compound, space group, method, result
KGaS2, C2, PET-MAD-S 1.6 (machine-learned potential), unit cell volume (Z = 4) 491.5 Å³
Hg₃Ge, "R-3m, #166", r²SCAN+rVV10, "unit cell volume (hexagonal axes, Z = 6) 567.1 Å³; volume per atom 23.63 Å³"
Mg₂CdV₂O₈, "P2₁/c, #14", DFT (r2SCAN), unit cell volume (Z = 4) 670.8 Å³; volume per atom 12.90 Å³
K₄Nb₂S₁₁, "Pca2₁, #29", DFT-PBE, unit cell volume 1886 Å³; number of formula units Z 4
CoGa₂, "P4/mmm, #123", DFT (r2SCAN), unit cell volume (Z = 1) 43.83 Å³
ThCl₂, "R-3m, #166", rev-vdW-DF2, unit cell volume (hexagonal axes) 232.8 Å³; number of atoms in the cell 9; volume per atom 25.87 Å³
Zr₈Mo₄O₁₆(PO₅)(PO₄)₇, "P1, #1", r²SCAN+U, unit cell volume 1134 Å³; number of atoms in the cell 69
Cu2SnSiP4, I-4, PET-OMAD-S (machine-learned potential), unit cell volume 304.2 Å³; number of atoms in the cell 16
Ni₂PdSb₄, "C2/m, #12", DFT-PBEsol, unit cell volume (Z = 2) 270.4 Å³
Sc₂MgRh₃, "P-3m1, #164", DFT (r2SCAN), unit cell volume 191.0 Å³; number of formula units Z 2
Nb₅Ta, "C2/m, #12", DFT (r2SCAN), unit cell volume (12 atoms) 216.3 Å³
VNiSi, "Pnma, #62", PET-OMat-S (machine-learned potential), unit cell volume (Z = 4) 146.5 Å³
Ti₂Hg₄N, "P-3m1, #164", DFT (r2SCAN), unit cell volume 124.4 Å³; number of atoms in the cell 7
Al5PAsSb3, R3m, DFT-PBEsol, unit cell volume (hexagonal axes) 780.3 Å³; number of formula units Z 3
HfSnTe₄, "Pmn2₁, #31", r²SCAN+rVV10, unit cell volume (Z = 2) 405.5 Å³
AgTaO3, R-3c, hybrid DFT (HSE06), "unit cell volume (hexagonal axes, 30 atoms) 364.6 Å³"